formula  symmetry  system  functional  remark  result
B2 PdCu  Pm-3m  +2% uniaxial strain along [110]  r2SCAN meta-GGA  without LO-TO splitting  ω_max(Γ) 220 1/cm
ordered Mg₀.₅Zn₀.₅O  P6̄m2, No. 187  uniaxial [11̄00] strain of -1%  PET-OMat-S (machine-learned potential)  -  volume 12 Å³ per atom
MnNi₃N  Pm3̄m, No. 221  double counting: fixed, kelvin: 600  PBEsol+DMFT at 600 K with a fixed double counting  -  magnetic-ion character at the poorer band edge in DMFT, set to 0 if gapless or if a wide band determines the gap 0.0 %
LaAuSb₂  P4/nmm, No. 129  -  DFT (PBEsol)  -  second-order elastic constant C44 34.91 GPa; Poisson's ratio νH in the Hill approximation 0.302; polycrystalline longitudinal elastic wave velocity vl 3.561 km s⁻¹; polycrystalline shear wave velocity 1.897 km s⁻¹; θD^el 215.1 K
ordered Mg₀.₇₅Zn₀.₂₅O  Pm3̄m, No. 221  -1% isotropic strain within the (001) plane  r2SCAN meta-GGA  -  volume 9 Å³ per atom
NiVOF₅  P1, No. 1  -  r2SCAN+U+rVV10  -  magnetic moment per atom 0.0 μ_B/atom
Rb2AgF4  I4/mmm  -  HSE06 hybrid DFT  -  calculated smallest direct gap 1.35 eV
CsFe₂Se₃  Cmcm, No. 63  -  HSE06 hybrid DFT  -  calculated band-gap energy 2.1 eV
AgAl₃  Cmmm, No. 65  -  DFT (PBEsol)  -  volume 16 Å³ per atom
NbWTe4  P-6m2  -  DFT-LDA  -  near-Fermi-level density of states (DOS, window half-width ≈ 0.2 eV) 0.576 states/eV per atom
foordite SnNb₂O₆  -  -  r2SCAN+rVV10  -  E_f -2.6 eV per atom
LiISe₃  P6₃, No. 173  -  PBEsol+D3  -  volume 34 Å³ per atom
Ca2PCl  R-3m  -  PET-OMat-S (machine-learned potential)  without LO-TO splitting  ω_max(Γ) 266 1/cm
Ca2PtIn  Fm-3m  -  r2SCAN meta-GGA  -  theoretical density 6.76 g/cm3; signed distance to the hull of all other phases (positive above) 175 meV per atom; cohesive energy 3.71 eV per atom; electronic density of states at the Fermi level N(EF) 0.52 per eV per atom
MgMn₂F₆  C2/m, No. 12  -  r2SCAN meta-GGA  -  theoretical density 3.71 g/cm3; cohesive energy 4.69 eV per atom
HfSnS₄  I4̄, No. 82  -  DFT (PBEsol)  without LO-TO splitting  ω_max(Γ) 377 1/cm
ordered In₀.₅Ga₀.₅Se  P6₃mc, No. 186  isolated sheet, 3L  PBE+D3(BJ)  -  energy of cleavage 0.3 J/m²
Mn₂RuP₂  P4₂/nmc, No. 137  -  DFT (PBE)  -  E_f -0.5 eV per atom
BeMoO4  F-43m  -  DFT (PBEsol)  -  E_f -2.3 eV per atom
KNbN₂  P4₁2₁2, No. 92  -  r2SCAN meta-GGA  -  theoretical density 3.57 g/cm3; signed distance to the hull of all other phases (positive above) -234 meV per atom; cohesive energy 5.22 eV per atom
CoNi₃Ge₃Sb  Pm, No. 6  -  r2SCAN meta-GGA  -  theoretical density 8.43 g/cm3; cohesive energy 4.28 eV per atom; electronic density of states at the Fermi level N(EF) 0.41 per eV per atom
La₂Cu₂Tl  P4/mbm, No. 127  -  r2SCAN meta-GGA  -  magnetic moment per atom 0.0 μ_B/atom
BaCu₂  P6/mmm, No. 191  -  r2SCAN with the coupling to phonons  -  γ (r2SCAN) 3.61 mJ/(mol K²)
TaWC  P3m1, No. 156  -  PET-MAD-S 1.6 (machine-learned potential)  without LO-TO splitting  ω_max(Γ) 643 1/cm